At the DFT-r2SCAN level, Co3Ga7 in #229 shows a Co 3d partial density of states at the Fermi level per eV per Co atom of 0.91, a Ga 4s partial density of states at the Fermi level per eV per Ga atom of 0.044 and a Ga 4p partial density of states at the Fermi level per eV per Ga atom of 0.16.
At the DFT-r2SCAN level, Sr2AgN in #63 shows a small-sphere absorption in water over the 400–700 nm range of 28 μm²/μm³ and a small-sphere absorption in water over the 700–1350 nm range of 4.3 μm²/μm³.
At the PET-OMat-S (machine-learned potential) level, Mn2Fe3Pt2Ni3 in #123 shows a C44 of 98.80 GPa, a Hill-averaged Poisson ratio of 0.322, a longitudinal wave velocity of the polycrystalline aggregate of 4.920 km/s, an aggregate shear-wave velocity V_S of 2.520 km/s and a Debye temperature from elastic constants of 359.4 K.
According to r2SCAN+rVV10 with HSE06 band edges, tetragonal MoO2(001) deposited on InSe(0001) [P-6m2] (remark: this method failed a lab check: a barrier's change between two metals on one substrate) has a Φ_Bn of -0.260 eV and a Φ_Bp of 1.36 eV.
At the r2SCAN+rVV10 level, Ba2OBr2 in #72 (T/K = 300) shows a cubic anharmonic force as a percentage of the harmonic force at classical thermal displacements of 21, a 4ph percentage of the scattering rate of heat-carrying modes of 12 and a 100 × κ_C/(κ_P + κ_C) of 12.
At the r2SCAN+rVV10 level, PtSTe/WTe2 bilayer shows an interlayer binding energy per unit area of 15.72 meV/Å^2, a separation between the two sheets of 3.885 Å and an interfacial dipole of 0.019 eV.
At the r2SCAN+rVV10 level, Nb7Te12 in C2/m shows a density of states at the Fermi energy of 0.53 per eV per atom.
At the PET-OMat-S (machine-learned potential) level, K2NaP in #216 shows a compression modulus of 18 GPa.
At the r2SCAN+rVV10 level, AgGa2Se4 in I-4 shows an Ag 4d partial density of states at the Fermi level per eV per Ag atom of 0.65, a Ga 4s partial density of states at the Fermi level per eV per Ga atom of 0.009, a Ga 4p partial density of states at the Fermi level per eV per Ga atom of 0.053 and a Se 4p partial density of states at the Fermi level per eV per Se atom of 1.08.
According to r2SCAN+rVV10, amorphous Si73Al17Ge10 oxide (remark: a learned potential made the glass; the cells have voids) has a mass density ρ_m of 2.43 g cm⁻³.
At the r2SCAN+U level, Sr2FeHfO6 in #225 shows an unscreened intraband plasma energy of 2.68 eV, a lowest plasmon energy of 1.46 eV, a transparency window width above the plasmon energy of 0.22 eV, an opaque-surface solar absorptance α_sol of 69 %, a daylight transmission at 10 nm thickness of 92 % and an average interband contribution to Im(ε) in the 800–2500 nm range of 5.3.
At the DFT-r2SCAN level, CrMn2GeN in #115 shows a Cr 3d partial density of states at the Fermi level per eV per Cr atom of 0.38, a Mn 3d partial density of states at the Fermi level per eV per Mn atom of 0.34, a Ge 4s partial density of states at the Fermi level per eV per Ge atom of 0.035, a Ge 4p partial density of states at the Fermi level per eV per Ge atom of 0.29 and a N 2p partial density of states at the Fermi level per eV per N atom of 0.069.